Simulation summary

Crystal & Space group & Functional & Result \\
\hline
Pt$_3$Rh & Pm$\bar{3}$m & r²SCAN+SOC & volume of the unit cell (Z = 1) 59.58 Å³ \\
Sc$_2$Cu$_2$S$_2$TeSe & Cm & N12 & volume of the unit cell 318.6 Å³; number of atoms in the cell 16 \\
CoBiS & Pmn2$_1$ & r2SCAN & volume of the unit cell (6 atoms) 109.3 Å³ \\
Cd$_3$ZnSe$_4$ & R3m & r2SCAN & volume of the unit cell (hexagonal axes) 654.5 Å³; number of formula units Z 3 \\
Al$_4$N$_3$Sb & Cm & r2SCAN & volume of the unit cell 237.5 Å³; number of atoms in the cell 16 \\
Ba4CoO4S & P3m1 & r2SCAN & volume of the unit cell (10 atoms) 212.1 Å³ \\
Mg2CrPt3 & P4/mmm & r2SCAN & volume of the unit cell 90.96 Å³; number of atoms in the cell 6; volume per atom 15.16 Å³ \\
Ba$_2$ZrTiO$_6$ & P4/mmm & PBE & volume of the unit cell 141.4 Å³; number of formula units Z 1; volume per atom 14.14 Å³ \\